Calculated properties

Pb2SnSTeSe (C2) / r²SCAN / crystal density 7.141 g cm⁻³ / average nearest-neighbour interatomic distance 2.964 Å / average bond length from Se to its 6 closest atoms 3.119 Å / average bond length from Te to its 6 closest atoms 3.195 Å
FeI₃ (iron(III) iodide) (R3̄, #148) / rVV10 / largest local magnetic moment (spin contribution) 0.939 μ_B